Simulation summary

BaSbO3 (P-1) by r2SCAN meta-GGA -> cell volume 152.6 Å³, number of formula units Z 2
SnInSbO6 (P312) by r2SCAN meta-GGA -> cell volume (Z = 1) 110.1 Å³, volume per atom 12.23 Å³
CdMg2CaTe4 (I4/mmm) by r2SCANh -> cell volume 455.2 Å³, number of atoms in the cell 16, volume per atom 28.45 Å³
MgHg4S4Se (Imm2) by r2SCAN meta-GGA -> cell volume 520.8 Å³, number of formula units Z 2
AlFeF5 (C2/c) by r2SCAN+U -> cell volume 325.9 Å³, number of formula units Z 4
Ni3W4 (P6/mmm) by PET-OMat-S (machine-learned potential) -> cell volume (7 atoms) 96.01 Å³
W2NbGaZnO8 (Cmc21) by HSE06 hybrid DFT -> cell volume 570.4 Å³, number of formula units Z 4
Pb2STe (R3m) by DFT-LDA -> cell volume (hexagonal axes) 352.0 Å³, number of formula units Z 3
La9B3C6Br5 (Pmmn) by r2SCAN meta-GGA -> cell volume (46 atoms) 1031 Å³
Au8Ni (I4/mmm) by MACE-MPA-0 (machine-learned potential) -> cell volume (18 atoms) 311.4 Å³, volume per atom 17.30 Å³
Rb2PdF6 (Fm-3m) by rev-vdW-DF2 -> cell volume (36 atoms) 633.7 Å³
RbNaCu2H4 (F-43m) by r2SCAN-L -> cell volume 429.1 Å³, number of formula units Z 4
CeOSe (F-43m) by DFT-LDA -> cell volume (12 atoms) 236.0 Å³
Ag2Y2MgTe5 (R3m) by r2SCAN+rVV10 -> cell volume (hexagonal axes, Z = 3) 951.0 Å³
Rb3ClI2 (P-3m1) by HSE06 hybrid DFT -> cell volume (6 atoms) 277.4 Å³
Al13C2 (R-3m) by GGA-PBEsol -> cell volume (hexagonal axes) 923.7 Å³, number of atoms in the cell 45
Ir2Nb2Sr (I4/mmm) by vdW-DF3-opt2 -> cell volume (Z = 2) 211.4 Å³
Sc2RhNi (P4/mmm) by optB86b-vdW -> cell volume (4 atoms) 63.94 Å³, volume per atom 15.98 Å³
ZnCoVTi2Si (Pmmn) by r2SCAN meta-GGA -> cell volume 1004 Å³, number of formula units Z 12, volume per atom 13.95 Å³
Ti2Th2Sb2O3 (I4/mmm) by r2SCAN meta-GGA -> cell volume 329.4 Å³, number of formula units Z 2, volume per atom 18.30 Å³
CdSnPAs (I212121) by r2SCAN meta-GGA -> cell volume 430.1 Å³, number of formula units Z 4
BeO (Pnma) by r2SCAN+rVV10 -> cell volume 112.6 Å³, number of atoms in the cell 16
AlGa3Sb2As2 (P-4m2) by SevenNet-l3i5 (machine-learned potential) -> cell volume (8 atoms) 214.3 Å³
ZnMg3O4 (P4/mmm) by DFT-LDA -> cell volume 73.02 Å³, number of formula units Z 1, volume per atom 9.127 Å³
RuCoSrO5 (C2/c) by r2SCAN+U -> cell volume 411.5 Å³, number of atoms in the cell 32
SnGa3 (Fm-3m) by r2SCAN meta-GGA -> cell volume 331.4 Å³, number of atoms in the cell 16, volume per atom 20.71 Å³
Pr7AuV4O16(AsO4)4 (I-42m) by r2SCAN meta-GGA -> cell volume (Z = 2) 1375 Å³, volume per atom 14.32 Å³
ordered WSi0.5Ge0.5 (P2/m) by vdW-DF2 -> cell volume (4 atoms) 67.01 Å³, volume per atom 16.75 Å³
CdLaPS (R-3m) by GGA-PBEsol -> cell volume (hexagonal axes, Z = 6) 575.6 Å³
ordered Sc0.25In0.75N (P-43m) by PET-MAD-S 1.6 (machine-learned potential) -> cell volume 123.2 Å³, number of atoms in the cell 8, volume per atom 15.41 Å³
AlNiTi2 (I4/mmm) by GGA-PBEsol -> cell volume 227.4 Å³, number of atoms in the cell 16
Nb5TaP6 (Amm2) by r2SCAN meta-GGA -> cell volume (24 atoms) 382.8 Å³, volume per atom 15.95 Å³